Simulation summary

Formula	Space group	Theory	Result
Zr5Sn3N	P6_3/mcm, hexagonal	r2SCAN	unit cell volume 357.5 Å³; number of atoms in the cell 18
Hg16Be16Te31S	C2, monoclinic	HSEsol	unit cell volume 3432 Å³; number of formula units Z 2
NaSnP	P6_3mc, hexagonal	LDA	unit cell volume (Z = 2) 144.5 Å³
CuCdO2	P4/nmm, tetragonal	PBEsol	unit cell volume (Z = 2) 109.2 Å³
CdHg3MgTe5	R3m, rhombohedral	HSE06	unit cell volume (hexagonal axes) 1051 Å³; number of formula units Z 3
BaInO	P4/mmm, tetragonal	r2SCAN	unit cell volume (Z = 3) 208.2 Å³
Sr3Ge2Sb4	Pc, monoclinic	r2SCANh	unit cell volume (Z = 2) 597.6 Å³
Na4MnFeO6	C2, monoclinic	r2SCAN+U	unit cell volume (Z = 2) 253.0 Å³; volume per atom 10.54 Å³
BaNi2O4	P6_322, hexagonal	r2SCAN+U	unit cell volume 217.4 Å³; number of atoms in the cell 14
Ba2CdN2	I4/mmm, tetragonal	PBEsol	unit cell volume (10 atoms) 234.5 Å³
Cu2HgGeS3Se	Cm, monoclinic	PBEsol	unit cell volume 326.7 Å³; number of atoms in the cell 16
ordered InP0.5As0.25Sb0.25	P-42m, tetragonal	PBE	unit cell volume 236.9 Å³; number of atoms in the cell 8
Na3Mo2N5	I4_1, tetragonal	r2SCAN	unit cell volume (Z = 8) 1240 Å³; volume per atom 15.50 Å³
La2Ir5Cu5	Pmmm, orthorhombic	r2SCAN	unit cell volume 197.0 Å³; number of atoms in the cell 12
K3Li(SeO3)2	P-3m1, trigonal	r2SCAN	unit cell volume 199.2 Å³; number of formula units Z 1
trigonal Te	-	r2SCAN+rVV10	unit cell volume 102.8 Å³; number of atoms in the cell 3